Computed values

Formula  Space group  Theory  Result
MoHfC  Fmmm, no. 69  r2SCAN-L  unit-cell volume (Z = 8) 314.9 Å³; volume per atom 13.12 Å³
HgMg₃S₃Se  Pm, no. 6  PET-OMat-S+D3(BJ) (machine-learned potential)  unit-cell volume (8 atoms) 191.4 Å³